| crystal | space group | theory | result |
|---|---|---|---|
| PrIrGe (praseodymium iridium germanide) | Pnma, no. 62 | r2SCAN | volume of the unit cell (12 atoms) 241.9 Å³ |
| C1 Ge1 | R3m, no. 160 | PET-OMat-S (machine-learned potential) | unit cell volume (hexagonal axes, 48 atoms) 585.5 Å³ |
| Ag5 Na1 O9 Si3 | P2_12_12_1, no. 19 | r2SCAN | volume of the unit cell (Z = 4) 980.6 Å³; volume per atom 13.62 Å³ |
| Rh-Zn-In compound RhZnIn | Cmcm, no. 63 | r2SCAN | conventional cell volume 199.7 Å³; number of atoms in the cell 12 |
| MoRuGe | F-43m | r2SCAN | unit cell volume 200.3 Å³; number of formula units Z 4 |
| TaIrGe | F-43m | AM05 | volume of the conventional unit cell (12 atoms) 211.3 Å³ |
| Er-Sc-Ni compound ErScNi | Pnma, no. 62 | r2SCAN | volume of the conventional unit cell (Z = 4) 244.3 Å³; volume per atom 20.36 Å³ |
| Ba2 Hf2 O12 Pb2 Ti1 Zr1 | Fmmm, no. 69 | SevenNet-l3i5+D3(BJ) (machine-learned potential) | volume of the unit cell 1125 Å³; number of formula units Z 4 |